We ran r2SCAN meta-GGA on In2SeS2 in I41/amd and found that its total magnetic moment per atom is 0.00 μ_B/atom.
We ran r2SCAN meta-GGA on Zn2Ge3O8 in P4332 and found that its highest LO frequency of the IR-active modes is 778 1/cm.
When Sc₂Be₄C₅ in C2/m, #12 is calculated with r2SCAN meta-GGA, the cell volume per atom is 9.2 Å^3/atom.
When ScRu₂Ge₂ in I4/mmm, #139 is calculated with r2SCAN meta-GGA, the bulk resistivity times mean free path along the axis where the product is largest is 17.7 ×10⁻¹⁶ Ω m².
When Co₂Ni₂Rh in C2/m, #12 is calculated with r2SCAN meta-GGA, the avg. Bader charge (Co) is 0.23 e, the avg. Bader charge (Ni) is -0.02 e and the avg. Bader charge (Rh) is -0.44 e.
We ran r2SCAN meta-GGA on Ba₂AuSn₃ in Fmmm, #69 and found that its optical dielectric constant (real part, 633 nm) is 0.98 and its imaginary relative permittivity (2nk) at 633 nm is 17.
We ran r2SCAN meta-GGA on Zr₈CO₃ in C2/m, #12 and found that its interband ε_2 at 3 eV is 12 and its interband ε_2 at 5 eV is 8.7.
When ScSeS in P1̄, #2 is calculated with r2SCAN meta-GGA, the formation energy is -1.70 eV per atom.
We ran r2SCAN+rVV10 on C₃₈H₂₂Br₂N₂O₆Zn in P1̄, #2 and found that its electron effective mass along b is 1.7 m0, its effective mass of electrons normal to the (100) plane is 24 m0 and its effective mass m_n* for electrons 15° away from the c axis is 43 m0.
When holes in ZrAs2O7 in C2/c is calculated with HSE06 with spin–orbit coupling, the S at carrier concentration 1e+18 cm⁻³ and T = 600 K is 767 uV/K, the S at carrier concentration 1e+19 cm⁻³ and T = 600 K is 569 uV/K, the S at carrier concentration 1e+20 cm⁻³ and T = 600 K is 371 uV/K and the S at carrier concentration 1e+21 cm⁻³ and T = 600 K is 180 uV/K.
When As incorporated on the S sublattice (site 2 of 3) in NbW₃S₃Se₅ in Pm, #6 (substituted fraction x = 1/6) is calculated with HSE06 hybrid DFT (remark: doubtful: it includes the strain energy of another functional's geometry), the energy of substitution is 2.03 eV.
When Cu₂ZnSnSe₄(100) [I4̄] covered by YSi₂(101̄0) [P6/mmm] is calculated with r2SCAN+rVV10 (remark: this method failed a lab check: work of separation), the work of separation per unit area is 1.19 J/m^2.
We ran r2SCAN meta-GGA on Re₂RuIr in P6̄m2, #187 and found that its volumetric mass density is 19.46 g/cc, its decomposition energy ΔE_d (compound minus competing phases) is 83 meV per atom, its atomisation energy per atom is 7.28 eV per atom and its D(E_F) is 0.71 per eV per atom.
When Ti₃NiGa₂C in Fd3̄m, #227 is calculated with r2SCAN meta-GGA, the DOS at the Fermi level is 0.76 per eV per atom.
When NaV(HAsO4)(AsO4) in Pc is calculated with Boltzmann equation in r2SCAN+U, the wave-like tunneling fraction of the lattice thermal conductivity at 300 K from the Boltzmann transport equation with r2SCAN+U is 29.00 % and the mean fractional linewidth ⟨Γ/ω⟩ at T = 300 K from the r2SCAN+U phonon Boltzmann equation is 4.00 %.
We ran r2SCAN+rVV10 on Hf₃Mo₂Se₉Te in P3m1, #156 and found that its cell volume per atom is 23.7 Å^3/atom.